According to DFT-PBEsol, Hg$_5$Mg$_2$S$_7$ (space group R3m, No. 160) (+1.5% shear strain between [0001] and [1-100]) has a lowest zone-center optical phonon frequency (negative if imaginary) of 15.58 cm⁻¹.
At the DFT-r2SCAN level, Al$_2$ZnSc$_2$ (space group P4/mbm, No. 127) shows a scandium electric field gradient (V$_{zz}$) of -3.26 ×10²¹ V/m², an EFG asymmetry parameter η at the Sc site of 0.28, an abs(C$_Q$) for Sc of 17.3 MHz, a highest Sc NQR frequency of 3.68 MHz, a zinc electric field gradient (V$_{zz}$) of -0.05 ×10²¹ V/m² and an EFG asymmetry parameter η at the Zn site of 0.00.
According to DFT-r2SCAN, PtPd$_3$Fe$_2$ (space group Cmcm, No. 63) has a net magnetization of 1.06 T and a spin polarization P at the Fermi energy of -49 %.
According to DFT-r2SCAN, the (20$\bar{1}$) facet of silver plumbite (space group C2/c, No. 15) (terminated by a half-occupied layer of PbO$_2$, with 2 Ag, PbO$_2$ and 2 Ag beneath, from the bulk band edges) has a surface ionisation energy of 5.82 eV.
At the DFT-r2SCAN level, GaSr (space group P$\bar{1}$, No. 2) (remark: metallic, and in good metals electrons carry most of the heat) shows a B/G of 1.72, a speed of sound (longitudinal) of 3.63 km/s, a transverse sound velocity of 2.08 km/s, a Debye velocity of 2.31 km/s, a Debye temp. of 223 K and a minimum lattice thermal conductivity of 0.45 W m⁻¹ K⁻¹.
At the r²SCAN+U+rVV10 level, NpCuNaBr$_6$ (space group P$\bar{3}$1c, No. 163) shows a net magnetization of 0.33 Bohr magnetons per atom.
At the DFT-r2SCAN level, IrMnTi$_2$ (space group Fm$\bar{3}$m, No. 225) shows an average Bader charge of Ti of 1.44 e, an average Bader charge of Mn of -0.45 e and an average Bader charge of Ir of -2.42 e.
According to DFT-PBEsol, CoTa$_8$ (space group I4/mmm, No. 139) has a lowest zone-center optical phonon frequency (negative if imaginary) of 87.48 cm⁻¹.